DFT results

GdNi5Pb in P63/mmc / PBE+U / cell volume V (28 atoms) 418.3 Å³ / volume per atom 14.94 Å³
Fe₂Hf₃Si₃ in #63 / r2SCAN / volume of the conventional unit cell 492.8 Å³ / number of atoms in the cell 32
Na₃KO₂ in #224 / PBEsol / unit cell volume 195.3 Å³ / number of formula units Z 2 / volume per atom 16.27 Å³
SnLa₂ in #194 / r2SCAN / volume of the conventional unit cell (Z = 2) 193.4 Å³ / volume per atom 32.23 Å³